Computed values

ilmenite NiO3Ti, substitutional Ta impurity at the Ti site, 1/8 substitution | AM05 | calculated widest gap in the density of states around EF: 0.533 eV | calculated electronic gap between occupied and empty levels: 0.000 eV
Al2CaZn2 (space group I4/mmm), wavelength: 633, thickness: 10 | DFT-PBEsol | lowest principal plasma energy: 6.01 eV | reflectivity R(λ = 633 nm): 59 % | −ε1/ε2 at 633 nm: 0.03 | CIELAB lightness: 83 | CIE a*: -5 | b*: 4
Ca2H6MnRe (space group Fm-3m) | DFT (r2SCAN) | density: 5.43 g/cc | energy above the convex hull of competing phases: 146 meV per atom | atomization energy per atom: 3.22 eV per atom
BLi2O3Tl (space group Pmmn) | DFT (r2SCAN) | density: 5.97 g/cc | energy above the convex hull of competing phases: 97 meV per atom | atomization energy per atom: 4.85 eV per atom
AgHgO2Tl (space group C2/c), NSP calculation | r2SCAN+rVV10 | calculated smallest direct gap: 2.01 eV
beta-CN2Sr (space group R-3m), +1.6% biaxial (0001) strain at constant perpendicular cell length | mBJ | calculated smallest valence-to-conduction band gap at the same k-point: 5.582 eV
ScAl2N3 (space group P3m1), on the lattice of GaAl2N3 | DFT-PBEsol | ⟨dNN⟩: 1.870 Å | ⟨d⟩ from the Sc site to its 4 NNs: 1.993 Å
Cs2NiO6Tc (space group P-1) | r2SCAN+U (remark: the magnetic order is undecided) | magnetic moment: 0.10 Bohr magnetons per atom
FO2V (space group C2/m) | DFT (r2SCAN) | heat of formation: -2.63 eV per atom
Ca4Pt7Ge6 (space group Im-3m) | a learned potential, quasi-harmonic to first order, on a structure that the potential relaxed and DFT didn't | αL (directional avg., 300 K, ML potential): 12.1 10⁻⁶/K | mean linear thermal expansion coefficient from 300 to 1000 K predicted by a machine-learning potential: 12.6 10⁻⁶/K | average Grüneisen parameter at 300 K from a machine-learning potential: 1.96 | MLIP-predicted isochoric thermal pressure coefficient at 300 K: 4.36 MPa/K | αa(300 K) from a machine-learned interatomic potential: 12.1 10⁻⁶/K | αb (300 K, MLIP): 12.1 10⁻⁶/K
CaHI (space group P4/nmm) | strained cells' stresses (r2SCAN+rVV10) | longitudinal elastic constant supplied to AMSET: 48 GPa
IrSi4Zr4 (space group C2/m) | the RPA on formation and cohesion (on PBEsol's orbitals) (remark: from hcp Zr) | formation energy from exact exchange plus RPA correlation (EXX+RPA): -1.00 eV per atom
AuScO2 (space group P3m1) | PBE+D3(BJ) | V/N: 15.3 Å³ per atom
InS2Zr (space group R3m) | DFT (r2SCAN) | optical transmission window width above the lowest-energy plasmon: 0.00 eV | hyperbolic window width ΔE: 0.37 eV | C*ab: 22 | CIELAB lightness: 58 | CIE a*: -9 | b*: -20
P2Se6Sn2 (space group R-3) | r2SCAN+rVV10 | conduction-band density of states effective mass: 0.42 m0 | smallest principal value of the conduction-band effective mass tensor: 0.28 m0 | largest principal value of the conduction-band effective mass tensor: 1.17 m0 | CB to CB+1 separation ΔE at the CBM k-point: 1.13 eV | density of states effective mass of holes mdh: 2.25 m0 | hole effective mass in the lightest direction: 0.44 m0
CaO4S (space group P4_2nm) | DFT (r2SCAN) | magnetic moment: 0.00 Bohr magnetons per atom